Simulation summary

We ran r²SCAN on Zr3Ti3Pb2B (#189) and found that its unit-cell volume (Z = 1) is 174.4 Å³.